{"formula": "Ba5C2F2", "sg": "C2/m", "xc": "r2SCAN", "net magnetic moment μ [μ_B/atom]": 0.08}
{"formula": "Nb2Fe3Ga", "sg": "P63/mmc", "xc": "r2SCAN", "net magnetic moment μ [μ_B/atom]": 0.00}